Calculated properties

Crystal  Symmetry  System  Functional  Remark  Result  measured
C2 N2 S2 Sr1  C2/c  V_C⁰ center, C-rich  r2SCAN  -  formation enthalpy 1.92 eV  -
Ag2 Cu1 F6 Hg1  P2_1/c  -  r2SCAN+U  -  energy separation between the spin-up and spin-down valence band maxima 0.01 eV; fully spin-polarised energy range at the bottom of the conduction band 0.04 eV  -
Ag1 Rh2 Sc1  P4/mmm  -  BEEF-vdW  -  mean density of states in a window of roughly ±0.2 eV centred on EF 1.294 states/eV per atom; average Fermi velocity 2.783 10⁵ m/s; polycrystalline shear modulus in the Voigt-Reuss-Hill approximation 54.78 GPa; E_Hill 145.1 GPa; c11 185.9 GPa; c12 100.0 GPa  -
Tl2S  R3  -  r2SCAN+rVV10  -  energy above the ground-state hull 0.0 meV/atom; atomisation energy per atom 3.01 eV per atom; D_calc 8.46 g cm⁻³; ΔHf (incl. SOC) -0.349 eV per atom  density = 8.39 g/cm³ (carlinite); Tl2S (R-3): cohesive energy = 2.52 eV per atom (heats of formation), formation enthalpy = -22.7 kcal/mol (298 K)
Sr4Ir2Zn3  C2/m  -  r2SCAN  -  K0 36 GPa  -
Al2 As3 B1  P3m1  pressurized to 1.5 GPa  r2SCAN  -  lowest ω_opt(Γ) (< 0 if imaginary) 68.76 cm^-1; isotropic average of the lattice thermal conductivity tensor at 300 K 39.18 W m⁻¹ K⁻¹; lattice thermal conductivity perpendicular to the c axis at 300 K 40.99 W m⁻¹ K⁻¹; lattice thermal conductivity in the c direction at 300 K 35.56 W m⁻¹ K⁻¹; average κL at 300 K (isotopically pure) 39.41 W m⁻¹ K⁻¹  -
h-BN  -  Mg_B–N_B pair  HSE06  N_B(+2) may not be converged  binding energy for Fermi energy at the valence band edge (positive = bound) 1.12 eV  -
Mg5Rh4Pd  P4/mmm  -  r2SCAN  -  minimum magnesium–rhodium bond distance d_min 2.66 Å; minimum magnesium–palladium bond distance d_min 2.73 Å  -
Hf1 Pt2 Zn3  P6/mmm  -  r2SCAN  -  C11 268 GPa; C12 136 GPa; C13 107 GPa; C33 309 GPa; C44 53.3 GPa  -
Pt3Bi5Te  P2/m  -  r2SCAN+rVV10  -  mean Bader basin volume V_Bader of Pt 23.9 Å3; mean Bader basin volume V_Bader of Bi 27.3 Å3; mean Bader basin volume V_Bader of Te 28.2 Å3  -
Mg1 O6 Pt1 Sr2  R-3  -  r2SCAN  -  mean atoms-in-molecules (AIM) charge on Sr 1.64 e; mean atoms-in-molecules (AIM) charge on Mg 1.77 e; mean atoms-in-molecules (AIM) charge on Pt 1.97 e; mean atoms-in-molecules (AIM) charge on O -1.17 e  -
ZnNiO2  Pmmm  -  PBEsol+DMFT  -  maximum PM-phase persistent d-shell moment 1.884 Bohr magnetons; maximum short-time (τ = 0) d-shell moment 1.912 Bohr magnetons  -
ZrTi3C2  P-3m1  -  r2SCAN  -  C11 330 GPa; C12 61.7 GPa; C13 46.8 GPa; C33 242 GPa; C44 15.3 GPa; C14 27.4 GPa  -
Ga2 In3 Y2  Cmmm  -  r2SCAN  -  PDOS(EF) of yttrium 4d orbitals per eV per atom of Y 0.97; PDOS(EF) of indium 5s orbitals per eV per atom of In 0.056; PDOS(EF) of indium 5p orbitals per eV per atom of In 0.29; PDOS(EF) of gallium 4s orbitals per eV per atom of Ga 0.025; PDOS(EF) of gallium 4p orbitals per eV per atom of Ga 0.17  -
Ba2 Ni1 P8 Pd3  P-4m2  -  OFR2  doubtful: it includes the strain energy of another functional's geometry  formation energy per atom -0.71 eV per atom  -
Ni2PdAs  Cmcm  -  r2SCAN  -  R(450 nm) 45 %; R(550 nm) 51 %; R(633 nm) 55 %; R(650 nm) 56 %  -